Calculated properties

Compound  Space group  Method  Permittivity at 633 nm (ε1)  Permittivity at 633 nm (ε2)
Zr2CuZn6  P-3m1  r2SCAN  -4.7  15
AlGaAu₅  #74  r2SCAN  -21  13
Au₄BaSi  #63  r2SCAN  -8.7  15
rock-salt plutonium monoantimonide  -  r²SCAN+rVV10  5.8  12
AlY₂Te  #63  r²SCAN+rVV10  0.23  12
SnLa₂Se  #141  r²SCAN+rVV10  4.8  8.8
MgIrIn4  Pmma  r2SCAN  -0.80  32
IrNiZr₂  #31  r2SCAN  1.7  24
AgPtIr  #129  r2SCAN  -25  31
Cu₃BiO₄  #223  r²SCAN+U  6.6  0.27
Cd₂Tb  #191  r2SCAN  -7.0  12
ZnCo₃Fe₂  #65  r2SCAN  -5.5  23
nickel monoboride  #19  r2SCAN  -0.04  18
MgAg7Zn5  Imm2  r2SCAN  -22  21